Simulation summary

r²SCAN predicts that monoclinic ZrCuZn₁₁ in C2/m, monoclinic has a reflectance (450 nm) of 57 %, a reflectance (550 nm) of 53 %, a reflectance (633 nm) of 57 % and a reflectance (650 nm) of 57 %.

r²SCAN predicts that tetragonal Ni₄RhAl₅ in P4/mmm, tetragonal has a unscreened plasma energy of free electrons of 5.86 eV, a least unscreened plasma energy over polarisations of 5.48 eV, a lowest plasmon of 18.57 eV, a plasmonic quality −ε1/ε2 at 633 nm of 0.20, a sunlight absorbed by an opaque piece of 39 % and a daylight through a 10 nm film of 44 %.

r2SCAN+D3(BJ) gives the monoclinic InGa₂P₃(100) surface in C2/m, monoclinic (11.9 Å slab) a surface electron affinity of 4.09 eV.

r²SCAN predicts that tetragonal Sr₁₁Re₄O₂₄ in I4₁/a, tetragonal has a net spin moment (with spin-orbit coupling) of 1.87 μB per formula unit.

r²SCAN gives cubic PtGeTe in P2₁3, cubic a hole Frohlich coupling of 0.087, a hole polaron binding of 2.1 meV, a hole polaron mass of 0.21 m_e and a mean longitudinal polar phonon of 24 meV.

GGA-PBEsol gives tetragonal Ga₃PAs₂ in I-4m2, tetragonal (+1.2% equibiaxial strain in (001)) a volume of 22.1 Å³ per atom.

r²SCAN gives Ca3PdIn3Si2 in P-62m a colour CIELAB (L*) of 81, a colour CIELAB (a*) of -4, a colour CIELAB (b*) of 4 and a colour CIELAB (C*) of 5.

r²SCAN predicts that hexagonal VWRh₆ in P-6m2, hexagonal has a formation energy of -0.36 eV per atom.